DFT results

- lithium silver protactinium sulfide Li2AgPaS4 (space group P2/m, #10): r2SCAN volume 19.7 A^3/atom
- intermetallic BaBi (space group P-6m2, #187): SG4 volume 43.8 A^3/atom
- Sr3CaS4 (space group P4/mmm): PBEsol volume 25.6 A^3/atom
- As1 Fe2 P1 Sr1 (space group I4mm, #107): PET-OMAD-S (machine-learned potential) volume 16.6 A^3/atom